When hexagonal Ga4N3P in P-6m2 is calculated with LDA, the unit cell volume is 133.9 Å³, the number of atoms in the cell is 8 and the volume per atom is 16.74 Å³.
We ran r2SCAN on orthorhombic intermetallic Zr2Zn2Sn in Cmmm and found that its volume of the unit cell is 188.4 Å³ and its number of formula units Z is 2.
When monoclinic intermetallic NiAg2Cu5 in Cm is calculated with r2SCAN, the unit-cell volume is 206.4 Å³ and the number of atoms in the cell is 16.
We ran optB86b-vdW on hexagonal intermetallic SrPt3Ga2 in P6/mmm and found that its cell volume V is 110.7 Å³ and its number of atoms in the cell is 6.
We ran HSE06 on monoclinic magnesium aluminum nitride (Mg3Al3N5) in Pc and found that its cell volume V is 490.2 Å³ and its number of atoms in the cell is 44.
When monoclinic Pd8SbTe2 in C2/m is calculated with r2SCAN, the unit cell volume (Z = 2) is 378.4 Å³ and the volume per atom is 17.20 Å³.
We ran HSEsol on tetragonal sodium zinc arsenate in I-4 and found that its volume of the unit cell is 201.5 Å³, its number of atoms in the cell is 14 and its volume per atom is 14.40 Å³.
When orthorhombic Tl3In2O5(OH)5 in Pmn21 is calculated with r2SCAN+rVV10, the unit cell volume (40 atoms) is 426.0 Å³.
When monoclinic Hg6S5Se in C2/m is calculated with r2SCAN, the cell volume is 515.4 Å³ and the number of formula units Z is 2.
When orthorhombic vanadium titanium niobium oxide (VTi2NbO8) in Cmm2 is calculated with PBEsol, the cell volume is 253.7 Å³, the number of formula units Z is 2 and the volume per atom is 10.57 Å³.
When rhombohedral aluminum indium nitride (AlInN2) in R-3m is calculated with PET-OMAD-S+D3(BJ) (machine-learned potential), the unit-cell volume (hexagonal axes) is 121.8 Å³ and the number of formula units Z is 3.
We ran r2SCAN+rVV10 on orthorhombic barium iridium telluride (BaIrTe3) in Pnma and found that its volume of the unit cell is 597.8 Å³ and its number of formula units Z is 4.
We ran SevenNet-l3i5+D3(BJ) (machine-learned potential) on rhombohedral indium aluminum oxide (InAlO3) in R3m and found that its unit cell volume (hexagonal axes) is 166.1 Å³ and its number of atoms in the cell is 15.
When wurtzite MgTe in P63mc is calculated with MACE-MPA-0 (machine-learned potential), the unit cell volume is 137.9 Å³, the number of formula units Z is 2 and the volume per atom is 34.48 Å³.
When orthorhombic intermetallic LiYCo2Al2 in Imm2 is calculated with r2SCAN, the cell volume is 191.5 Å³ and the number of atoms in the cell is 12.
When rock-salt SrO in Fm-3m is calculated with LDA, the unit cell volume is 131.0 Å³, the number of formula units Z is 4 and the volume per atom is 16.38 Å³.
We ran LDA on KTP-type rubidium titanyl arsenate and found that its unit cell volume (Z = 8) is 917.8 Å³ and its volume per atom is 14.34 Å³.
When tetragonal beryllium lithium vanadium oxide (BeLiVO4) in I-4 is calculated with SevenNet-0 (machine-learned potential), the volume of the unit cell (14 atoms) is 163.7 Å³.
When monoclinic lanthanum technetium oxide (La2Tc3O9) in C2/c is calculated with HSE06, the unit-cell volume is 728.6 Å³, the number of formula units Z is 4 and the volume per atom is 13.01 Å³.
We ran SCAN+rVV10 on Ru2GeSn in P4/mmm and found that its cell volume V (4 atoms) is 59.32 Å³ and its volume per atom is 14.83 Å³.
When trigonal Lu2OCl in P-3m1 is calculated with r2SCAN+rVV10, the unit cell volume (Z = 2) is 173.6 Å³.
We ran PBEsol on orthorhombic HfZrTi2Ge4Si4 in C222 and found that its cell volume V (24 atoms) is 378.3 Å³.
We ran PBEsol on tetragonal intermetallic Ti3Rh2Pt in P4/mmm and found that its cell volume is 87.83 Å³ and its number of atoms in the cell is 6.
When thiogallate-type cadmium aluminum selenide is calculated with r2SCAN+rVV10, the unit-cell volume is 357.4 Å³ and the number of formula units Z is 2.
We ran PBEsol on orthorhombic tungsten molybdenum vanadium oxide (W2MoVO8) in Cmm2 and found that its unit cell volume is 254.9 Å³ and its number of atoms in the cell is 24.
We ran r2SCAN+rVV10 on tetragonal Ba5BiSbO2 in P4/mmm and found that its cell volume V is 301.8 Å³ and its number of atoms in the cell is 9.
When tetragonal intermetallic CoFe8 in I4/mmm is calculated with PBEsol, the cell volume V is 177.6 Å³ and the number of formula units Z is 2.
We ran revPBE0 on triclinic LiCuInAlTe2S2 in P1 and found that its unit cell volume (Z = 1) is 203.4 Å³.
When monoclinic FeSc4SbO10 in Pm is calculated with r2SCAN+U, the volume of the conventional unit cell (64 atoms) is 730.9 Å³.
We ran LDA on Al5N4P in I-4m2 and found that its cell volume V is 233.7 Å³, its number of formula units Z is 2 and its volume per atom is 11.68 Å³.
When tetragonal palladium aluminum selenide (PdAl2Se4) in P-42m is calculated with r2SCAN, the cell volume V is 170.0 Å³, the number of formula units Z is 1 and the volume per atom is 24.28 Å³.
When monoclinic SiGeO4 in Cm is calculated with r2SCAN+D3(BJ)-ATM, the unit cell volume is 385.4 Å³ and the number of formula units Z is 4.